antifluorite K2Te, +4.5% uniaxial strain parallel to [001] | MN12-SX | calculated band gap 2.12 eV
C15H12S8 (space group No. 14) | r²SCAN+rVV10 | energy above hull 180 meV/atom | cohesive energy 4.74 eV/atom | density 1.68 g/cm³
Dy2YPbB (space group P4/mmm), (100) surface | r²SCAN | surface energy 1.13 J/m²
Zr6Zn2AlIn3 (space group No. 107) | PET-OMAD-S (machine-learned potential) | lowest optical phonon at the zone centre (negative if imaginary) 78.05 cm⁻¹
TiRuIr6 (space group P4/mmm) | r²SCAN | field gradient Vzz (Ti) -0.27 ×10²¹ V/m² | field gradient's asymmetry (Ti) 0.00 | quadrupole coupling size (Ti) 1.63 MHz | highest NQR line (Ti) 0.349 MHz | field gradient Vzz (Ru) 3.06 ×10²¹ V/m² | field gradient's asymmetry (Ru) 0.00
LaSi2P6 (space group No. 36) | r²SCAN | mean Bader charge (La) 1.80 e | mean Bader charge (Si) 2.08 e | mean Bader charge (P) -0.99 e
Pd5ZnSb (space group P4/mmm) | r²SCAN | mean interband ε2 from 800 to 2500 nm 31
RbRhF5 (space group No. 74) | r²SCAN | hole mass (along a) 2.8 m_e | hole mass (along b) 11 m_e
Sc3Rh2Si3 (space group No. 63) | r²SCAN | reflectance (450 nm) 47 % | reflectance (550 nm) 44 % | reflectance (633 nm) 49 % | reflectance (650 nm) 49 %
In3GaAl2Sb5P (space group No. 8), same cell size and shape as In3GaAl2As5P | HSE06 | onset of strong absorption (10 per μm) 2.771 eV | reflectance at 589 nm 33.45 % | refractive index at 589 nm 3.741 | extinction coefficient at 589 nm 0.080 | refractive index at 193 nm 1.307 | extinction coefficient at 193 nm 2.927
SrYAl4 (space group No. 216), +1% biaxial strain parallel to (110) | PET-OMAD-S (machine-learned potential) | energy relative to the unstrained cell 1.632 meV/atom | mean in-plane stress, positive in tension 1.236 GPa
Ta2CoAl3 (space group No. 194) | r²SCAN | bulk modulus 179 GPa